Simulation summary

According to DFT-r2SCAN, Ge1 Ni1 Ta4 (space group P4/mcc) has a distance to the convex hull of 45 meV/atom, an atomization energy per atom of 7.05 eV per atom, a DOS at the Fermi level of 0.65 per eV per atom, a γ_band of 9.24 mJ/(mol K²), a density of 14.67 g/cm3 and a formation energy with SOC of -0.334 eV per atom. At the DFT-r2SCAN level, Ag8 Sc1 Zn2 (space group C2/m) shows a distance to the convex hull of 40 meV/atom, an atomization energy per atom of 2.80 eV per atom, a DOS at the Fermi level of 0.29 per eV per atom, a γ_band of 7.5 mJ/(mol K²) and a density of 9.26 g/cm3. At the DFT-r2SCAN level, Ge3 Ir1 La4 (space group Pmm2) shows a distance to the convex hull of 86 meV/atom, an atomization energy per atom of 5.18 eV per atom, a DOS at the Fermi level of 0.76 per eV per atom, a γ_band of 14.32 mJ/(mol K²), a density of 7.62 g/cm3 and a formation energy with SOC of -0.870 eV per atom. At the DFT-r2SCAN level, Al1 Au1 Ca1 Ga1 (space group C2/m) shows a distance to the convex hull of 47 meV/atom, an atomization energy per atom of 3.61 eV per atom, a DOS at the Fermi level of 0.27 per eV per atom, a γ_band of 2.52 mJ/(mol K²), a density of 7.03 g/cm3 and a formation energy with SOC of -0.651 eV per atom. At the DFT-r2SCAN level, In1 Mg1 Pd14 (space group P4/mmm) shows a distance to the convex hull of 11 meV/atom, an atomization energy per atom of 4.09 eV per atom, a DOS at the Fermi level of 1.15 per eV per atom, a γ_band of 43.4 mJ/(mol K²) and a density of 11.1 g/cm3. According to DFT-r2SCAN, Mn1 Ni1 Pd2 (space group I4/mmm) has a distance to the convex hull of 93 meV/atom, an atomization energy per atom of 4.27 eV per atom, a DOS at the Fermi level of 0.80 per eV per atom, a γ_band of 7.60 mJ/(mol K²) and a density of 9.81 g/cm3. According to DFT-r2SCAN, Co6 Ni1 Pt5 (space group Immm) has a distance to the convex hull of 19 meV/atom, an atomization energy per atom of 5.23 eV per atom, a DOS at the Fermi level of 0.65 per eV per atom, a γ_band of 18.4 mJ/(mol K²), a density of 14.83 g/cm3 and a formation energy with SOC of -0.105 eV per atom. According to r²SCAN+rVV10, As6 Ra1 Sr1 (space group Cm) has a distance to the convex hull of 24 meV/atom, an atomization energy per atom of 3.46 eV per atom, a DOS at the Fermi level of 0.06 per eV per atom, a γ_band of 1.04 mJ/(mol K²), a density of 5.83 g/cm3 and a formation energy with SOC of -0.713 eV per atom.